Task: estimate the r²SCAN result for Mg6AuGa5 (space group Cmmm).
Answer: DOS(EF) 0.30 per eV per atom

Q: What does r²SCAN give for Sc5NbZn4 (space group P4/mmm)?
A: The DOS(EF) is 0.81 per eV per atom.

Q: What does r²SCAN give for MnPd3Ag2 intermetallic (space group Cmmm, no. 65)?
A: The DOS(EF) is 0.20 per eV per atom.

Q: What does r²SCAN give for Ca2Rh3Sb (calcium rhodium antimonide) (space group R-3m, no. 166)?
A: The DOS(EF) is 0.52 per eV per atom.

Task: estimate the r²SCAN result for Ti6In2C (titanium indium carbide) (space group Fm-3m, no. 225).
Answer: DOS(EF) 0.81 per eV per atom

Q: What does r²SCAN give for Sc5Hf3 intermetallic (space group Pmm2, no. 25)?
A: The DOS(EF) is 0.89 per eV per atom.

Q: What does r²SCAN give for U3Al2Si3 (space group I4cm)?
A: The DOS(EF) is 0.62 per eV per atom.

Q: What does r2SCAN+rVV10 give for BaSrMg2Bi4 intermetallic (space group I4mm, no. 107)?
A: The DOS(EF) is 0.19 per eV per atom.